DFT results

| Crystal | Space group | Case | Functional | Remark | Result |
|---|---|---|---|---|---|
| bismuth arsenate | P2<sub>1</sub>/c, #14 | O-site N, atomic position 4e: 0.36, 0.6, 0.03 | r2SCAN with HSE06 band edges | - | emission width at 300 K (electron capture at charge 0) 0.70 eV |
| ZrSi<sub>2</sub>O<sub>6</sub> | C2/c, #15 | O-site F, frac. coords [0.14, 0.26, 0.21], Wyckoff symbol 8f | r2SCAN with HSE06 band edges | further charges may be stable | emission width at 300 K (hole capture at charge 0) 0.74 eV |
| Sr3B6O11F2 | P21 | F vacancy, site 2a at 0.34 0.44 0.9 | r2SCAN with HSE06 band edges | further charges may be stable | emission width at 300 K (hole capture at charge 0) 0.65 eV |
| ordered Mg<sub>0.25</sub>Zn<sub>0.75</sub>Se | P-43m, #215 | vacant Mg site | r2SCAN with HSE06 band edges | further charges may be stable | emission width at 300 K (electron capture at charge -1) 0.40 eV |
| SrSi<sub>7</sub>P<sub>10</sub> | P1, #1 | P-on-Si antisite, Wyckoff position 1a (0.67, 0.38, 0.17) | r2SCAN with HSE06 band edges | further charges may be stable | emission width at 300 K (hole capture at charge -1) 0.30 eV |
| Sr3GeO5 | P4/ncc | Sr vacancy, site 8f at 0.06 0.94 0.25 | r2SCAN with HSE06 band edges | - | emission width at 300 K (electron capture at charge -1) 0.51 eV |
| MgAl<sub>2</sub>TiO<sub>6</sub> | R3, #146 | vacant O site, site multiplicity 9, Wyckoff letter b, coordinates 0.06, 0.7, 0.28 | r2SCAN with HSE06 band edges | further charges may be stable | emission width at 300 K (hole capture at charge +1) 0.70 eV |
| LiAlTe2 | I-42d | Al vacancy | r2SCAN+rVV10 with HSE06 band edges | - | emission width at 300 K (electron capture at charge -2) 0.36 eV |
| anti-bixbyite magnesium phosphide | - | Mg-site Ni | r2SCAN with HSE06 band edges | further charges may be stable | emission width at 300 K (electron capture at charge +1) 0.31 eV |
| KBOF<sub>2</sub> | P2<sub>1</sub>/c, #14 | vacant F site, atomic position 4e: 0.49, 0.65, 0.07 | r2SCAN with HSE06 band edges | further charges may be stable | emission width at 300 K (hole capture at charge 0) 1.23 eV |
| TlCuThSe<sub>3</sub> | Cmcm, #63 | Tl-on-Cu antisite | r2SCAN+rVV10 with HSE06 band edges | further charges may be stable | emission width at 300 K (electron capture at charge +2) 0.39 eV |
| zirconium tetrafluoride | P2<sub>1</sub>/c, #14 | F-site Cl, atomic position 4e: 0.14, 0.66, 0.52 | r2SCAN with HSE06 band edges | further charges may be stable | emission width at 300 K (electron capture at charge +1) 0.90 eV |
| O1-nickel dioxide | P-3m1, #164 | interstitial H | r2SCAN+rVV10 with HSE06 band edges | further charges may be stable | emission width at 300 K (hole capture at charge 0) 0.38 eV |
| Ag<sub>2</sub>Ti<sub>4</sub>O<sub>9</sub> | C2/m, #12 | interstitial H | r2SCAN with HSE06 band edges | - | emission width at 300 K (hole capture at charge 0) 0.58 eV |
| Y<sub>3</sub>GaS<sub>6</sub> | Cmc2<sub>1</sub>, #36 | Ga-site vanadium | r2SCAN with HSE06 band edges | - | emission width at 300 K (electron capture at charge +1) 0.41 eV |
| CdZn<sub>4</sub>Te<sub>4</sub>Se | Imm2, #44 | Zn-site vanadium, Wyckoff position 4d (0, 0.4, 0.03) | r2SCAN+rVV10 with HSE06 band edges | - | emission width at 300 K (electron capture at charge +1) 0.27 eV |
| Cu2CdSnTe3S | Cm | Sb on Sn's site | r2SCAN+rVV10 with HSE06 band edges | - | emission width at 300 K (hole capture at charge 0) 0.19 eV |
| scandium vanadate | Cmcm, #63 | vacant Sc site | r2SCAN with HSE06 band edges | further charges may be stable | emission width at 300 K (electron capture at charge -2) 0.76 eV |
| LaNb7O12 | P21/c | Nb vacancy, site 4e at 0.16 0.13 0.62 | r2SCAN with HSE06 band edges | - | emission width at 300 K (hole capture at charge -2) 0.31 eV |
| YWN3 | P21/m | N vacancy, site 2e at 0.56 0.25 0.66 | r2SCAN with HSE06 band edges | further charges may be stable | emission width at 300 K (hole capture at charge +2) 0.54 eV |
| Mg<sub>2</sub>GeS<sub>4</sub> | Pnma, #62 | S-on-Ge antisite | r2SCAN with HSE06 band edges | - | emission width at 300 K (electron capture at charge +2) 0.58 eV |
| silicon | - | Y substitutional | r2SCAN with HSE06 band edges | - | emission width at 300 K (hole capture at charge -1) 0.26 eV |
| ferroelectric orthorhombic zirconia | - | vacant Zr site | r2SCAN with HSE06 band edges | further charges may be stable | emission width at 300 K (electron capture at charge -1) 0.84 eV |
| ordered CdTe<sub>0.2</sub>S<sub>0.8</sub> | I-4m2, #119 | native S interstitial | r2SCAN+rVV10 with HSE06 band edges | - | emission width at 300 K (electron capture at charge +1) 0.36 eV |
| SrGaTaO<sub>5</sub> | C2/c, #15 | Ga-site Si | r2SCAN with HSE06 band edges | further charges may be stable | emission width at 300 K (hole capture at charge 0) 0.66 eV |
| cubic indium oxide | - | native O interstitial | r2SCAN with HSE06 band edges | - | emission width at 300 K (electron capture at charge +1) 0.59 eV |
| GeAsSe | Pnna, #52 | Se-site Cl | r2SCAN+rVV10 with HSE06 band edges | - | emission width at 300 K (hole capture at charge 0) 0.40 eV |
| ilmenite zinc metastannate | - | O-site N | r2SCAN with HSE06 band edges | - | emission width at 300 K (hole capture at charge -1) 0.54 eV |
| CsNiCl3-type cesium cadmium bromide | - | native Cd interstitial | r2SCAN+rVV10 with HSE06 band edges | further charges may be stable | emission width at 300 K (hole capture at charge +1) 0.55 eV |
| Y<sub>2</sub>TeSe<sub>2</sub> | Immm, #71 | vacant Se site | r2SCAN+rVV10 with HSE06 band edges | further charges may be stable | emission width at 300 K (hole capture at charge +1) 0.45 eV |
| Ca<sub>2</sub>(C<sub>2</sub>O<sub>4</sub>)Cl<sub>2</sub>·2H<sub>2</sub>O | C2/m, #12 | vacant H site | r2SCAN with HSE06 band edges | - | emission width at 300 K (electron capture at charge 0) 0.87 eV |
| ErBi<sub>2</sub>O<sub>4</sub>Cl | P4/mmm, #123 | Bi-on-Er antisite | r2SCAN with HSE06 band edges | further charges may be stable | emission width at 300 K (electron capture at charge +1) 0.53 eV |